At the HSE level, AgBrHgTe in Pbam shows a theoretical band gap of 1.91 eV.
At the r2SCAN+rVV10 level, Ac5KS6Te6 in Pmm2 shows a formation energy of -1.84 eV per atom.
At the SCAN level, zirconium hafnium oxide (ZrHfO4) in I4_1/a (with the lattice vectors of ZrGeO4) shows a hole mass (harmonic mean over directions) of 1.094 m_e.
At the PBE+D3(BJ) level, a 2D sheet of CSSiZn in R3m (thickness 1 layer) (remark: doubtful) shows a work function of 3.79 eV.
According to GGA-PBEsol, NaYSe2 in R-3m has a lowest optical phonon at the zone centre (negative if imaginary) of 119.7 cm⁻¹, a mean electronic relative permittivity of 6.211, a mean linear thermal expansion coefficient at 300 K of 18.39 10⁻⁶/K, a thermal expansion coefficient across the c axis at 300 K of 13.82 10⁻⁶/K, a thermal expansion coefficient along the c axis at 300 K of 27.52 10⁻⁶/K and a mean Grüneisen parameter at 300 K of 1.395.
According to rev-vdW-DF2, Y2PI2 in P-3m1 has a volume of 30.1 Å³ per atom.
According to r2SCAN+rVV10, tantalum lead sulfide (TaPb7S2) in P-3m1 has a density of 10.53 g/cm³, an energy above competing phases of 17 meV/atom, a cohesive energy of 4.01 eV/atom and a states at Fermi level of 0.41 per eV per atom.
At the HSE level, manganese trifluoride (MnF3) in C2/c shows a theoretical least direct gap of 2.34 eV and a density of 3.40 g/cm³. As measured, it has a density of 3.701 g/cm³ (monoclinic, VF3 type, powder, 291 K, X-ray diffraction).
At the r²SCAN level, zinc tin antimonide (ZnSnSb2) in I-42d shows a density of 5.62 g/cm³, an energy above competing phases of -44 meV/atom and a cohesive energy of 2.55 eV/atom. Experimentally, it has a density of 5.752 g/cm³ (chalcopyrite, X-ray).
According to SevenNet-0 (machine-learned potential), silver gold thallium oxide (AgAuTl2O4) in P-6m2 has a bulk modulus of 88 GPa.
According to r²SCAN, MgRh6Ir in Fm-3m has a width of the hyperbolic range of photon energy of 0.00 eV, a chroma C* of 5, a lightness L* of 92, a redness a* of -1, a yellowness b* of 5 and a least plasma energy over polarisations of 7.48 eV.
At the HSE level, magnesium beryllium titanium nitride (Mg2Be2TiN4) in R-3m shows a theoretical band gap of 1.74 eV.
At the GGA-PBE level, TaFeRu2 intermetallic in Fm-3m shows a largest atomic moment of 3.23 μB, a magnetisation of 0.91 T, a size of the spin polarisation at Fermi level of 33 % and a lead of parallel spins over the best other order of 31 meV per magnetic atom.
According to PBEsol+D3, hexagonal lithium phosphide (biaxially strained by +2% in the (0001) plane) (remark: without LO-TO splitting) has a highest zone-center phonon frequency of 507 cm⁻¹.
According to vdW-DF3-opt2, cadmium beryllium telluride (CdBeTe2) in I-42d has a density of 5.61 g/cm³ and an energy above competing phases of 18 meV/atom.
At the r²SCAN level, lanthanum lutetium cobalt oxide (La2LuCoO6) in P2_1/c shows a density of 7.96 g/cm³, an energy above competing phases of 31 meV/atom and a cohesive energy of 6.54 eV/atom.
At the GGA-PBEsol level, tantalum niobium carbide (TaNbC) in P-3m1 ((2,2) superlattice) shows a density of 11.54 g/cm³, a mean distance to the nearest neighbour of 2.178 Å, a lattice constant a of 3.103 Å, a lattice constant c of 9.872 Å, a mean distance from Ta to its 3 nearest neighbours of 2.175 Å and a mean distance from Nb to its 3 nearest neighbours of 2.184 Å.
According to r²SCAN, PScSiTi in Pmmn has a shear modulus of 73 GPa and a Young's modulus of 182 GPa.
According to r2SCAN with spin-orbit coupling, rock salt barium monoxide in Fm-3m has a split-off energy of the valence edge in r2SCAN of 0.249 eV, a spin splitting at the valence edge in r2SCAN of 0.000 meV, a Rashba coefficient of the valence edge in r2SCAN of 0.00 eV Å, a spin splitting at the conduction edge in r2SCAN of 0.000 meV and a Rashba coefficient of the conduction edge in r2SCAN of 0.00 eV Å.
According to GGA-PBE, hematite (iron(III) oxide) has a formation energy of -1.28 eV per atom. Measurements on it find a formation enthalpy of -824.2 kJ/mol.
According to PBE+D3(BJ), a 2D sheet of Mo2SSe3 in Cm (thickness 1 layer) has a cleavage energy of 0.55 J/m².
At the r²SCAN level, yttrium gold silicide (YAu2Si2) in I4/mmm shows a net magnetic moment of 0.00 μB per atom.
According to GGA-PBE, Al3BN4 in P-43m has a theoretical band gap of 3.36 eV.
At the GGA-PBEsol level, TiGa2 intermetallic in I4/mmm shows a resistivity times mean free path, ρλ (in the basal plane) of 10.25 10⁻¹⁶ Ω m² and a resistivity times mean free path, ρλ (along c) of 15.04 10⁻¹⁶ Ω m².